Calculated properties

formula & space group & case & functional & remark & result \\
\hline
CuAu-I ordered InGaAs2 & P-4m2 & Sn on In's site next to Te on As's site, an ordered alloy & HSE06 & - & complex binding energy (Sn$_{\mathrm{In}}^{1+}$ + Te$_{\mathrm{As}}^{1+}$ ⇌ (Sn$_{\mathrm{In}}$–Te$_{\mathrm{As}}$)$^{2+}$, positive = bound) -0.44 eV \\
amorphous Ge68Ti15Zr12Ta5 oxide & - & - & r2SCAN & a learned potential made the glass & static dielectric constant 8.328 \\